First-principles data

formula; space group; functional; result
tetragonal AlPd5Mn; P4/mmm, tetragonal; r2SCAN meta-GGA; "G 47.4 GPa; modulus of elasticity in tension 129 GPa; Poisson's ratio 0.36; calculated density 9.44 g/cm^3; K 149 GPa; universal anisotropic index 1.3"
orthorhombic Al9Pt3Na2; Cmcm, orthorhombic; r2SCAN meta-GGA; "G 65 GPa; modulus of elasticity in tension 161 GPa"
monoclinic GaScO3; C2/m, monoclinic; DFT (PBEsol); "G 65 GPa; modulus of elasticity in tension 171 GPa"
Fe11Co5; P4/mmm; r2SCAN meta-GGA; "G 110 GPa; modulus of elasticity in tension 278 GPa"
rhombohedral Al2Co7Y3; R-3m, rhombohedral; r2SCAN meta-GGA; "G 49.8 GPa; modulus of elasticity in tension 131 GPa; Poisson's ratio 0.31; calculated density 6.69 g/cm^3; K 117 GPa; universal anisotropic index 0.64"
Mg2Zn2Ga3; C2/m; r2SCAN meta-GGA; "G 17.9 GPa; modulus of elasticity in tension 48.9 GPa; Poisson's ratio 0.37; calculated density 5.17 g/cm^3; K 61.2 GPa; universal anisotropic index 2.0"
hexagonal Ga6Pd4Ca; P-6m2, hexagonal; r2SCAN meta-GGA; "G 27.5 GPa; modulus of elasticity in tension 76.1 GPa; Poisson's ratio 0.39; calculated density 7.86 g/cm^3; K 111 GPa; universal anisotropic index 0.08"
trigonal Ta2Li2TeSe3; P3m1, trigonal; r2SCAN meta-GGA; "G 47 GPa; modulus of elasticity in tension 115 GPa"